Computed values

Compound, Symmetry, Method, Result
Sc3ZnO, C2/m, r²SCAN, Sc 3d PDOS per atom integrated over occupied states 1.9; EF-referenced center of mass of the occupied Sc 3d partial DOS -1.74 eV; Zn 3d PDOS per atom integrated over occupied states 9.9; EF-referenced center of mass of the occupied Zn 3d partial DOS -7.15 eV; O 2p PDOS per atom integrated over occupied states 4.9; EF-referenced center of mass of the occupied O 2p partial DOS -6.37 eV
Ta2Ir2SnSi, Pm, r²SCAN, Ta 5d PDOS per atom integrated over occupied states 3.8; normalized first moment of the occupied Ta 5d projected density of states about the VBM -2.35 eV; Ir 5d PDOS per atom integrated over occupied states 7.9; normalized first moment of the occupied Ir 5d projected density of states about the VBM -3.31 eV; Sn 5s PDOS per atom integrated over occupied states 1.3; normalized first moment of the occupied Sn 5s projected density of states about the VBM -7.98 eV
Hg2ZnO2(SeO4), P-1, r²SCAN, O 2p PDOS per atom integrated over occupied states 5.0; normalized first moment of the occupied O 2p projected density of states about the VBM -2.83 eV
Rb2K5O2I3, I4/mmm, r²SCAN+rVV10, I 5p PDOS per atom integrated over occupied states 5.7; normalized first moment of the occupied I 5p projected density of states about the VBM -3.64 eV
Ni9SiSb2, P4/mmm, r²SCAN, Sb 5p PDOS per atom integrated over occupied states 3.5; EF-referenced center of mass of the occupied Sb 5p partial DOS -5.61 eV
Cs2Hg(CO3)2, C2/m, r²SCAN, Cs 5p PDOS per atom integrated over occupied states 6.0; normalized first moment of the occupied Cs 5p projected density of states about the VBM -7.14 eV; Hg 5d PDOS per atom integrated over occupied states 9.9; normalized first moment of the occupied Hg 5d projected density of states about the VBM -6.04 eV; C 2p PDOS per atom integrated over occupied states 1.4; normalized first moment of the occupied C 2p projected density of states about the VBM -6.34 eV
RbPTeO5, P-1, r²SCAN, Rb 4p PDOS per atom integrated over occupied states 6.0; normalized first moment of the occupied Rb 4p projected density of states about the VBM -8.36 eV; P 3p PDOS per atom integrated over occupied states 1.1; normalized first moment of the occupied P 3p projected density of states about the VBM -4.96 eV; Te 5s PDOS per atom integrated over occupied states 1.5; normalized first moment of the occupied Te 5s projected density of states about the VBM -8.20 eV
Sc4InSbO, Cmcm, r²SCAN, Sb 5s PDOS per atom integrated over occupied states 1.6; EF-referenced center of mass of the occupied Sb 5s partial DOS -10.42 eV; Sb 5p PDOS per atom integrated over occupied states 4.0; EF-referenced center of mass of the occupied Sb 5p partial DOS -3.59 eV; O 2p PDOS per atom integrated over occupied states 4.9; EF-referenced center of mass of the occupied O 2p partial DOS -6.82 eV
Pd2O3, C2/m, r²SCAN, Pd 4d PDOS per atom integrated over occupied states 8.2; EF-referenced center of mass of the occupied Pd 4d partial DOS -3.41 eV; O 2p PDOS per atom integrated over occupied states 4.8; EF-referenced center of mass of the occupied O 2p partial DOS -4.43 eV
K2UCl4F2, P-1, r²SCAN+U, Cl 3p PDOS per atom integrated over occupied states 5.5; normalized first moment of the occupied Cl 3p projected density of states about the VBM -2.62 eV; F 2p PDOS per atom integrated over occupied states 5.4; normalized first moment of the occupied F 2p projected density of states about the VBM -4.91 eV
Sr2GaTiS5, Cmc21, r²SCAN, Ga 4s PDOS per atom integrated over occupied states 1.0; normalized first moment of the occupied Ga 4s projected density of states about the VBM -9.13 eV; Ga 4p PDOS per atom integrated over occupied states 1.7; Ti 3d PDOS per atom integrated over occupied states 2.6; normalized first moment of the occupied Ti 3d projected density of states about the VBM -2.48 eV; S 3p PDOS per atom integrated over occupied states 5.0
RaGa2O4, P6322, r²SCAN, Ga 4s PDOS per atom integrated over occupied states 0.5; normalized first moment of the occupied Ga 4s projected density of states about the VBM -5.06 eV; Ga 4p PDOS per atom integrated over occupied states 0.9; normalized first moment of the occupied Ga 4p projected density of states about the VBM -2.98 eV; O 2p PDOS per atom integrated over occupied states 5.1; normalized first moment of the occupied O 2p projected density of states about the VBM -1.47 eV
YTi2Ga4, I4/mmm, r²SCAN, Y 4d PDOS per atom integrated over occupied states 2.2; EF-referenced center of mass of the occupied Y 4d partial DOS -2.25 eV; Ti 3d PDOS per atom integrated over occupied states 2.9; EF-referenced center of mass of the occupied Ti 3d partial DOS -1.50 eV; Ga 4s PDOS per atom integrated over occupied states 1.1; EF-referenced center of mass of the occupied Ga 4s partial DOS -6.77 eV
FePd4Au3, P4/mmm, r²SCAN, Fe 3d PDOS per atom integrated over occupied states 6.4; EF-referenced center of mass of the occupied Fe 3d partial DOS -3.89 eV; Pd 4d PDOS per atom integrated over occupied states 9.4; EF-referenced center of mass of the occupied Pd 4d partial DOS -2.54 eV; Au 5d PDOS per atom integrated over occupied states 9.7; EF-referenced center of mass of the occupied Au 5d partial DOS -3.98 eV
La10Sb3Se7, C2/m, r²SCAN+rVV10, La 5d PDOS per atom integrated over occupied states 2.1; La 4f PDOS per atom integrated over occupied states 0.2; EF-referenced center of mass of the occupied La 4f partial DOS -2.19 eV; Sb 5s PDOS per atom integrated over occupied states 1.4; EF-referenced center of mass of the occupied Sb 5s partial DOS -9.41 eV; Sb 5p PDOS per atom integrated over occupied states 3.6
LaFeGa6, P4/mmm, r²SCAN, Ga 4s PDOS per atom integrated over occupied states 1.0; EF-referenced center of mass of the occupied Ga 4s partial DOS -6.90 eV; Ga 4p PDOS per atom integrated over occupied states 2.1; EF-referenced center of mass of the occupied Ga 4p partial DOS -3.66 eV
V5Ga2Ge, I4/mcm, r²SCAN, Ge 4s PDOS per atom integrated over occupied states 1.4; EF-referenced center of mass of the occupied Ge 4s partial DOS -9.63 eV; Ge 4p PDOS per atom integrated over occupied states 3.2; EF-referenced center of mass of the occupied Ge 4p partial DOS -3.63 eV
Au6Zn2Ge, C2/m, r²SCAN, Au 5d PDOS per atom integrated over occupied states 9.7; EF-referenced center of mass of the occupied Au 5d partial DOS -4.72 eV; Zn 3d PDOS per atom integrated over occupied states 10; EF-referenced center of mass of the occupied Zn 3d partial DOS -7.74 eV; Ge 4s PDOS per atom integrated over occupied states 1.8; EF-referenced center of mass of the occupied Ge 4s partial DOS -8.46 eV
Sc6Fe2Rh, Immm, r²SCAN, Sc 3d PDOS per atom integrated over occupied states 1.9; EF-referenced center of mass of the occupied Sc 3d partial DOS -1.52 eV; Fe 3d PDOS per atom integrated over occupied states 6.9; EF-referenced center of mass of the occupied Fe 3d partial DOS -2.34 eV; Rh 4d PDOS per atom integrated over occupied states 8.4; EF-referenced center of mass of the occupied Rh 4d partial DOS -2.76 eV
ZrTiCo2, Cmcm, r²SCAN, Zr 4d PDOS per atom integrated over occupied states 3.3; EF-referenced center of mass of the occupied Zr 4d partial DOS -2.56 eV; Ti 3d PDOS per atom integrated over occupied states 2.9; EF-referenced center of mass of the occupied Ti 3d partial DOS -2.18 eV; Co 3d PDOS per atom integrated over occupied states 7.8; EF-referenced center of mass of the occupied Co 3d partial DOS -2.54 eV
La3Fe4Si4, I-43m, r²SCAN, Si 3p PDOS per atom integrated over occupied states 3.0; EF-referenced center of mass of the occupied Si 3p partial DOS -2.74 eV
Nb4NiC2, Cmcm, r²SCAN, Nb 4d PDOS per atom integrated over occupied states 4.1; EF-referenced center of mass of the occupied Nb 4d partial DOS -3.06 eV; Ni 3d PDOS per atom integrated over occupied states 8.7; EF-referenced center of mass of the occupied Ni 3d partial DOS -2.46 eV; C 2p PDOS per atom integrated over occupied states 3.2; EF-referenced center of mass of the occupied C 2p partial DOS -4.33 eV
Mn2AuGe2, Pmma, r²SCAN, Ge 4p PDOS per atom integrated over occupied states 3.1; EF-referenced center of mass of the occupied Ge 4p partial DOS -3.57 eV
Y5Pt2In4, Pbam, r²SCAN, Y 4d PDOS per atom integrated over occupied states 2.1; EF-referenced center of mass of the occupied Y 4d partial DOS -2.36 eV; Pt 5d PDOS per atom integrated over occupied states 8.9; EF-referenced center of mass of the occupied Pt 5d partial DOS -3.65 eV; In 5s PDOS per atom integrated over occupied states 1.2; EF-referenced center of mass of the occupied In 5s partial DOS -5.82 eV